formula; space group; case; functional; result
CrMnB3; Cmcm; (111) surface; DFT (r2SCAN); specific surface energy 2.41 J/m2
rock-salt YSb; -; -; rev-vdW-DF2; "G (polycrystalline average) 38.6 GPa; E_iso 98.1 GPa; isotropic Poisson ratio ν 0.271; single-crystal elastic constant C11 168 GPa"